{"compound": "GdMn2H6 (gadolinium manganese hydride)", "space_group": "F-43m, #216", "method": "DFT (r2SCAN)", "conventional cell volume (36 atoms) [Å³]": 300.2}
{"compound": "LaGaSe2 (lanthanum gallium selenide)", "space_group": "P2_1, #4", "method": "DFT (LDA)", "conventional cell volume (Z = 2) [Å³]": 187.0, "volume per atom [Å³]": 23.37}
{"compound": "Ag2ZnSiO4", "space_group": "Pc, #7", "method": "PET-OMAD-S (machine-learned potential)", "conventional cell volume (16 atoms) [Å³]": 204.9}
{"compound": "Cd3SnTe4", "space_group": "R-3m", "method": "DFT-PBEsol", "conventional cell volume (hexagonal axes, Z = 3) [Å³]": 667.8}
{"compound": "HfNb3Ru2Zn2", "space_group": "I4mm", "method": "r2SCAN+SOC", "conventional cell volume [Å³]": 261.1, "number of atoms in the cell": 16}
{"compound": "TiCr2Mn intermetallic", "space_group": "F-43m, #216", "method": "HISS", "conventional cell volume (16 atoms) [Å³]": 188.4}
{"compound": "TiCuNiAl", "space_group": "P4mm", "method": "DFT-PBEsol", "conventional cell volume (4 atoms) [Å³]": 51.65}
{"compound": "Tl3PbBr5 (thallium lead bromide)", "space_group": "P2_12_12_1, #19", "method": "r2SCAN+rVV10", "conventional cell volume (Z = 4) [Å³]": 1161, "volume per atom [Å³]": 32.26}
{"compound": "Li2VO2 (lithium vanadium oxide)", "space_group": "P-3m1, #164", "method": "DFT (r2SCAN)", "conventional cell volume (5 atoms) [Å³]": 43.15, "volume per atom [Å³]": 8.630}
{"compound": "BaZnTi2N4 (barium zinc titanium nitride)", "space_group": "P3_121, #152", "method": "DFT (r2SCAN)", "conventional cell volume [Å³]": 346.3, "number of formula units Z": 3, "volume per atom [Å³]": 14.43}
{"compound": "MgZnSeTe", "space_group": "R3m, #160", "method": "PBEsol+D3", "conventional cell volume (hexagonal axes) [Å³]": 324.5, "number of formula units Z": 3}
{"compound": "zinc-blende CdTe", "space_group": "F-43m, #216", "method": "SevenNet-0 (machine-learned potential)", "conventional cell volume (8 atoms) [Å³]": 291.4}
{"compound": "PbZrO4", "space_group": "P2/c", "method": "DFT (r2SCAN)", "conventional cell volume [Å³]": 157.9, "number of formula units Z": 2, "volume per atom [Å³]": 13.16}
{"compound": "CoNiSi4 (cobalt nickel silicide)", "space_group": "Fd-3m, #227", "method": "DFT-PBE", "conventional cell volume (96 atoms) [Å³]": 1248, "volume per atom [Å³]": 13.00}
{"compound": "Sr2ZrRuO6", "space_group": "P4/mbm", "method": "MACE-MPA-0 (machine-learned potential)", "conventional cell volume (20 atoms) [Å³]": 269.1, "volume per atom [Å³]": 13.45}
{"compound": "RuIrP2", "space_group": "P21/m", "method": "DFT (r2SCAN)", "conventional cell volume (Z = 2) [Å³]": 111.8}
{"compound": "Mg5Rh4In intermetallic", "space_group": "P4/mmm, #123", "method": "DFT (r2SCAN)", "conventional cell volume [Å³]": 161.4, "number of atoms in the cell": 10}
{"compound": "Fe3CoMnNi intermetallic", "space_group": "P4mm, #99", "method": "DFT (LDA)", "conventional cell volume (6 atoms) [Å³]": 59.35}
{"compound": "LiMg2Ga", "space_group": "Fm-3m", "method": "vdW-DF-C09", "conventional cell volume (16 atoms) [Å³]": 294.4}
{"compound": "Sr2ZrTiO6 (strontium zirconium titanium oxide)", "space_group": "P4/mcc, #124", "method": "PW91", "conventional cell volume (20 atoms) [Å³]": 264.5}
{"compound": "Bi2Ir intermetallic", "space_group": "Fm-3m, #225", "method": "optB88-vdW", "conventional cell volume (Z = 4) [Å³]": 313.7, "volume per atom [Å³]": 26.14}
{"compound": "rutile TiO2", "method": "DFT (r2SCAN)", "conventional cell volume [Å³]": 62.40, "number of formula units Z": 2, "volume per atom [Å³]": 10.40}
{"compound": "Al6N3P2As", "space_group": "Pm, #6", "method": "SevenNet-0 (machine-learned potential)", "conventional cell volume (Z = 1) [Å³]": 181.8, "volume per atom [Å³]": 15.15}
{"compound": "trigonal Se", "space_group": "P3121", "method": "PET-OMat-S (machine-learned potential)", "conventional cell volume (3 atoms) [Å³]": 89.54}